r2SCAN meta-GGA run on monoclinic K₃Bi₂(AsO₄)₃ (space group No. 15) finished: me* = 1.30 mₑ